When Cs4BiSbO5 in Cm, monoclinic is calculated with LDA, the theoretical bandgap is 2.73 eV.

When C7H7Cl2CuN7 in P-1, triclinic is calculated with r2SCAN+rVV10, the magnetic moment per atom is 0.04 μ_B/atom.

When hole transport in ordered Mg0.5Hg0.5O in R-3m, rhombohedral is calculated with r2SCAN with spin–orbit coupling, the peak relaxation-time-normalized power factor at 300 K is 16 ×10¹⁰ W/(m K² s), the peak relaxation-time-normalized power factor at 600 K is 46 ×10¹⁰ W/(m K² s) and the peak relaxation-time-normalized power factor at 900 K is 73 ×10¹⁰ W/(m K² s).

When Ba2Lu2O5 in Ima2, orthorhombic is calculated with HSE06, the theoretical widest gap in the density of states around E_F is 3.885 eV and the theoretical E_gap (HOMO-LUMO) is 3.885 eV.

When YGaGe in P3m1, trigonal is calculated with r2SCAN (remark: metallic, and in good metals electrons carry most of the heat), the B/G ratio is 1.60, the longitudinal sound velocity v_L is 4.78 km/s, the speed of sound (transverse waves) is 2.79 km/s, the average acoustic velocity is 3.10 km/s, the Debye temperature is 334 K and the minimum lattice thermal conductivity is 0.76 W m-1 K-1.

We ran r2SCAN on In3Al2N3P2 in Cm and found that its shortest interatomic distance is 1.889 Å.

When hexagonal Laves phase ScFe2 in P6_3/mmc, hexagonal is calculated with MS2, the ΔE_f is -0.13 eV per atom.

When La3Sc4Ga4 in Immm is calculated with r2SCAN, the 4s-projected electron count per Ga site in the occupied bands is 1.2, the gallium 4s band centre (filled states only, Fermi level at zero) is -6.16 eV, the 4p-projected electron count per Ga site in the occupied bands is 2.6 and the gallium 4p band centre (filled states only, Fermi level at zero) is -1.53 eV.

When Ruddlesden–Popper Nd2Ti2O5S2 (at 300 K) is calculated with r2SCAN, the κ_L along a is 6.5 W m-1 K-1, the phonon thermal conductivity along b is 6.5 W m-1 K-1 and the lattice thermal conductivity along the c axis is 2.1 W m-1 K-1.

When Hf3Fe4Al in P4/mmm, tetragonal is calculated with r2SCAN, the 5d-projected electron count per Hf site in the occupied bands is 3.2, the hafnium 5d band centre (filled states only, Fermi level at zero) is -2.37 eV, the 3d-projected electron count per Fe site in the occupied bands is 6.9, the iron 3d band centre (filled states only, Fermi level at zero) is -1.95 eV, the 3p-projected electron count per Al site in the occupied bands is 2.4 and the aluminum 3p band centre (filled states only, Fermi level at zero) is -3.76 eV.

When BaLaCuSe3 in Pnma, orthorhombic is calculated with r2SCAN+rVV10, the hull distance is 0.0 meV per atom, the atomization energy per atom is 4.99 eV per atom and the volumetric mass density is 5.79 g/cm³.

When a two-dimensional crystal of Mn2Ga2Se5 (two layers, turned 180°, Se over a deeper Se) is calculated with LDA, the theoretical bandgap is 0.00 eV.

We ran r2SCAN+rVV10 with HSE06 band edges on O on F's site in C16H8F4N2S2 in P21/c (site 4e at 0.17 0.05 0.11, in equilibrium with the phases into which the crystal would decompose) and found that its E_form at the VBM (q = +1) is 0.83 eV, its E_form at the VBM (q = 0) is 0.81 eV and its E_form at the VBM (q = -1) is 2.64 eV.

We ran r2SCAN+rVV10 shifted to the HSE06 gap on CsCaAs in P4/nmm, tetragonal and found that its ordinary-ray index of refraction at a wavelength of 589 nm is 2.65 and its index of refraction for c-polarized light (589 nm) is 2.68.

When LiNb(PO4)2 in C2/m, monoclinic is calculated with r2SCAN with spin–orbit coupling, the spin splitting of the valence band is 0.00 meV, the spin-splitting coefficient α_VB is 0.00 eV Å, the SOC-induced conduction-band spin splitting is 0.00 meV and the spin-splitting coefficient α for conduction electrons is 0.00 eV Å.

We ran r2SCAN on PrDyO2(OH)2 in Pm, monoclinic and found that its energy separation between the two highest valence bands is 0.32 eV.